## RhPd (space group P4/mmm)
MACE-MPA-0 (machine-learned potential) results
cell volume V: 29.49 Å³
number of formula units Z: 1
volume per atom: 14.75 Å³